At the HSE06 level, a Cl interstitial defect (Clᵢ) in a-ZnSnO (atomic ratio Zn:Sn:O = 20:20:60) (arithmetic mean over sites, Fermi level at EV, with respect to molecular Cl₂) (remark: this method failed its lab check; a learned potential made the glass) shows a ΔHf of the defect, charge state +1 of -0.05 eV, a ΔHf of the defect, charge state 0 of 2.00 eV and a ΔHf of the defect, charge state -1 of 3.28 eV. According to r²SCAN, a neutral F vacancy defect (Vac_F) in rock-salt cesium fluoride (charge state 0, unpaired electrons: 1) (remark: not checked against measurements) has an E_f (μ = 1/2 E(F₂), free molecule) of 6.25 eV. According to r²SCAN, Ce on the La site (Ce_La) in a-LaO (atomic ratio La:O = 40:60) (Δμ_Ce = 0 (fcc), Δμ_La = 0 (dhcp), EF − E_VBM = 0, site average) (remark: the same calculation in HSE06 failed its lab check; a learned potential made the glass) has a ΔHf of the defect, charge state +1 of -2.32 eV and a ΔHf of the defect, charge state 0 of 0.02 eV. At the r²SCAN level, interstitial Cl in amorphous Nb2O5 (mean over sites, Fermi level at the valence band's top, against Cl2 molecules) (remark: the same calculation in HSE06 failed its lab check; a learned potential made the glass) shows a ΔHf of the defect, charge state +1 of -0.75 eV, a ΔHf of the defect, charge state 0 of 0.89 eV and a ΔHf of the defect, charge state -1 of 1.52 eV. According to r²SCAN, W on the Ti site (W_Ti) in a-SrTiO (atomic ratio Sr:Ti:O = 20:20:60) (average over sites, Fermi level at the valence band maximum, elemental references bcc W and ω-phase Ti) (remark: the same calculation in HSE06 failed its lab check; a learned potential made the glass) has a ΔHf of the defect, charge state +2 of -0.66 eV, a ΔHf of the defect, charge state +1 of 1.93 eV, a ΔHf of the defect, charge state 0 of 4.89 eV and a ΔHf of the defect, charge state -1 of 8.25 eV. At the HSE06 level, Cl on the O site (Cl_O) in a-ScO (atomic ratio Sc:O = 40:60) (site-averaged, EF at the VBM, chemical potentials referenced to molecular Cl₂ and O₂) (remark: this method failed its lab check; a learned potential made the glass) shows a ΔHf of the defect, charge state +1 of -0.29 eV.